| Formula | Symmetry | Functional | Result |
|---|---|---|---|
| NZnZr3 | Cmcm | DFT (r2SCAN) | root-mean-square displacement of zirconium atoms along a at 298 K 0.063 Å; rms vibrational amplitude of Zr in the b direction at 298 K 0.067 Å; rms displacement of Zr along c at 298 K 0.064 Å; root-mean-square displacement of zinc atoms along a at 298 K 0.093 Å; rms vibrational amplitude of Zn in the b direction at 298 K 0.078 Å; rms displacement of Zn along c at 298 K 0.076 Å |
| TbB3O6 | Pbcn | DFT (r2SCAN) | root-mean-square displacement of oxygen atoms along a at 298 K 0.082 Å; rms vibrational amplitude of O in the b direction at 298 K 0.088 Å; rms displacement of O along c at 298 K 0.075 Å |